Calculated properties

## intermetallic Ti3Mo2Rh (space group P4/mmm, No. 123)
SG4 results
unit cell volume (6 atoms): 90.05 Å³
volume per atom: 15.01 Å³